Calculated properties

[r2SCAN] BaCa3Ge2 [Pmc21]: energy above hull (E_hull) = 22 meV atom⁻¹, cohesive energy = 3.37 eV atom⁻¹, crystal density = 3.62 g/cc